With DFT-r2SCAN, we obtain for Nb7Pd4Pt12Au4 (Cm) an enthalpy of formation of -0.57 eV per atom. With DFT (LDA), we obtain for WRuCu$_2$ (I$\bar{4}$m2, tetragonal) (remark: doubtful: it includes the strain energy of another functional's geometry) an enthalpy of formation of 0.18 eV per atom. Calculations on CsK3Na8 (P3m1) with DFT-r2SCAN yield an enthalpy of formation of 0.00 eV per atom. Calculations on Rb$_2$CdO$_2$ (I4/mmm, tetragonal) with DFT-PBEsol yield an enthalpy of formation of -1.11 eV per atom. With DFT-r2SCAN, we obtain for La$_2$NiIr$_3$Ga$_4$ (P$\bar{4}$m2, tetragonal) an enthalpy of formation of -0.75 eV per atom. Calculations on La5SiBi2 (Pnma) with r²SCAN+rVV10 yield an enthalpy of formation of -0.94 eV per atom. Calculations on WMo14Cr (P4/mmm) with DFT-r2SCAN yield an enthalpy of formation of 0.04 eV per atom. Calculations on AlHf$_2$NbO$_8$ (I$\bar{4}$m2, tetragonal) with MACE-MPA-0+D3(BJ) (machine-learned potential) yield an enthalpy of formation of -3.17 eV per atom. Calculations on In2Sc3P3N2 (C2/m) with r²SCAN+D3(BJ) yield an enthalpy of formation of -0.94 eV per atom. Calculations on Ba$_4$Hf$_3$SnO$_{12}$ (P4/mmm, tetragonal) with SevenNet-l3i5 (machine-learned potential) yield an enthalpy of formation of -3.09 eV per atom. Calculations on pentafluorophosphorane (P6$_3$/mmc, hexagonal) with r²SCAN+rVV10 yield an enthalpy of formation of -2.83 eV per atom. Calculations on Cs$_5$GaAs$_2$ (R$\bar{3}$m, rhombohedral) with r²SCAN+rVV10 yield an enthalpy of formation of -0.39 eV per atom. With PBE+D3, we obtain for Ca3Ga3TaSi2O14 (P321) an enthalpy of formation of -2.71 eV per atom. With DFT-r2SCAN, we obtain for La$_3$Ni$_4$Al$_2$ (C2/m, monoclinic) an enthalpy of formation of -0.45 eV per atom. With DFT-r2SCAN, we obtain for Tb$_2$YN (P$\bar{3}$m1, trigonal) an enthalpy of formation of -0.89 eV per atom. Calculations on In$_3$Al$_2$AsN$_2$P$_2$ (Cm, monoclinic) with r²SCAN+D3(BJ)-ATM yield an enthalpy of formation of -0.40 eV per atom. Calculations on Sr$_3$RhGa$_3$ (C2/m, monoclinic) with DFT-r2SCAN yield an enthalpy of formation of -0.53 eV per atom. With DFT-r2SCAN, we obtain for YRhGa (Pnma, orthorhombic) an enthalpy of formation of -0.94 eV per atom. With r²SCAN+rVV10, we obtain for NaTlUS3 (P21/m) an enthalpy of formation of -1.38 eV per atom. Calculations on BaYCuO3 (Pnma) with DFT-r2SCAN yield an enthalpy of formation of -2.64 eV per atom. Calculations on RhPtGa$_4$ (P4/mmm, tetragonal) with DFT-r2SCAN yield an enthalpy of formation of -0.55 eV per atom. With DFT-r2SCAN, we obtain for LaHgSbS (R$\bar{3}$m, rhombohedral) an enthalpy of formation of -1.25 eV per atom. Calculations on CuHgBe$_2$AlTe$_5$ (C222, orthorhombic) with SCAN yield an enthalpy of formation of -0.33 eV per atom. Calculations on Zr4TaFe5 (P4/mmm) with DFT-r2SCAN yield an enthalpy of formation of -0.03 eV per atom. Calculations on CsRbBi$_2$O$_5$ (P1, triclinic) with DFT-r2SCAN (remark: doubtful: it includes the strain energy of another functional's geometry) yield an enthalpy of formation of -1.31 eV per atom. Calculations on Pd$_5$In$_2$Bi (I4/mmm, tetragonal) with DFT-r2SCAN yield an enthalpy of formation of -0.40 eV per atom. Calculations on Ba$_4$SmRu$_3$O$_{12}$ (Cm, monoclinic) with DFT-r2SCAN yield an enthalpy of formation of -2.37 eV per atom. Calculations on InGa$_4$AlAs$_6$ (Pmm2, orthorhombic) with DFT (LDA) (remark: doubtful: it includes the strain energy of another functional's geometry) yield an enthalpy of formation of -0.31 eV per atom. With SevenNet-0 (machine-learned potential), we obtain for LaYPd$_2$O$_5$ (Pm, monoclinic) an enthalpy of formation of -2.19 eV per atom. With DFT-r2SCAN, we obtain for Sr$_2$AgRhO$_6$ (P2$_1$/c, monoclinic) an enthalpy of formation of -1.57 eV per atom. With DFT-r2SCAN, we obtain for Hf$_2$Rh$_6$C (Fm$\bar{3}$m, cubic) an enthalpy of formation of -0.76 eV per atom. With DFT-r2SCAN, we obtain for Er$_2$Pt (Pnma, orthorhombic) an enthalpy of formation of -1.09 eV per atom.